Simulation summary

## Ta8MnMo (P-1, #2)
DFT (r2SCAN) results
DOS within ~0.4 eV of EF: 0.860 states/eV per atom
highest Gamma-point phonon wavenumber of the calculated cell: 247.6 cm⁻¹
mixing enthalpy with respect to I4/m Ta4Mo and I4/m Ta4Mn: 7.897 meV per atom

## ZrRuNiIn (F-43m, #216), scandium-on-zirconium substitution (ScZr), 1 in every 8 substituted
hybrid DFT (HSE06) results
DOS within ~0.4 eV of EF: 0.527 states/eV per atom

## La4GeBiTe2 (P2/m, #10)
DFT (LDA) results
DOS within ~0.4 eV of EF: 0.327 states/eV per atom

## MoReS4 (Pmmn, #59)
r²SCAN+SOC results
DOS within ~0.4 eV of EF: 0.409 states/eV per atom

## Ga4NPAs2 (Pmm2)
DFT (r2SCAN) results
remark: doubtful: the average over energy may be far from the value at the Fermi level itself, and can even change the other way
DOS within ~0.4 eV of EF: 0.026 states/eV per atom

## NbAg4 (C2/m, #12), cell parameters taken from VAg4
DFT (r2SCAN) results
DOS within ~0.4 eV of EF: 0.767 states/eV per atom

## NbCo2Ga (Fm-3m)
r²SCAN+SOC results
DOS within ~0.4 eV of EF: 0.248 states/eV per atom
largest local magnetic moment (spin contribution): 1.142 μ_B
maximum absolute m_orb over all atomic sites: 0.031 μ_B

## MoWIrCo (P4/mmm, #123), 1:1 superlattice
DFT (PBEsol) results
DOS within ~0.4 eV of EF: 0.660 states/eV per atom